Compound; Symmetry; System; Functional; Remark; Result
Zr3Si2/Si (001) stack, with W segregation; -; -; r2SCAN with HSE06 band edges; this method failed its lab check; "electron barrier 0.17 eV; hole barrier 0.95 eV"
Cs4KMn3Br12; Im-3m; -; r2SCAN+U+rVV10; -; "electrons per atom (filled shells, Br 4p) 5.6; band centre from the Fermi level (filled shells, Br 4p) -1.89 eV"
yttrium indium sulfide (YInS2); R3m; -; r2SCAN; -; "refractive indices for light polarised (across c) 2.764; refractive indices for light polarised (along c) 2.942"
radium niobium vanadium oxide (Ra4Nb3VO12); Im-3m; -; r2SCAN+U; -; "nearest neighbours (Nb–O) 1.98 Å; nearest neighbours (V–O) 2.16 Å; nearest neighbours (Ra–O) 2.93 Å"
AgCu intermetallic; R-3m; +1.5% uniaxial strain along [0001]; r2SCAN; -; "density of states within about 0.2 eV of the Fermi level 0.272 states/eV per atom; mean Fermi velocity 12.87 10⁵ m/s; energy relative to the unstrained cell 1.565 meV/atom; uniaxial stress, positive in tension 2.490 GPa"
lithium silver bismuth sulfide (LiAgBi2S4); P2/m; -; r2SCAN; -; theoretical band gap 0.86 eV
Sm2(CN2)3; C2/m; (100) surface, ending in N over C, from the bulk band edges; r2SCAN; 4f levels left out; surface ionization energy 5.75 eV
barium lutetium zinc selenide (BaLu2ZnSe5); I4/mcm; -; PBEsol; doubtful; mean electron effective mass 0.33 m_e